Calculated properties

crystal, symmetry, functional, result
CdHgSeTe, Pmm2, revTPSS, cell volume 129.7 Å³; number of formula units Z 1
MnGaB (manganese gallium boride), Cmmm, MACE-MPA-0 (machine-learned potential), cell volume (Z = 4) 132.5 Å³; volume per atom 11.04 Å³
ordered CuAlS1.5Se0.5, C2, vdW-DF-C09, cell volume 307.1 Å³; number of atoms in the cell 16; volume per atom 19.19 Å³
La-Sc-Ni-Sn compound LaScNi2Sn2, P-3m1, LDA, cell volume 117.9 Å³; number of formula units Z 1
double perovskite Ba2MgTeO6, -, r²SCAN, cell volume 538.8 Å³; number of atoms in the cell 40
ordered Hf0.5Zr0.5O2, P-4m2, LDA, cell volume (6 atoms) 64.33 Å³
Nb-Sn compound NbSn2, I4/mmm, r²SCAN, cell volume (6 atoms) 124.5 Å³
ErAgAs2, P4/nmm, r²SCAN+rVV10, cell volume 157.8 Å³; number of atoms in the cell 8; volume per atom 19.73 Å³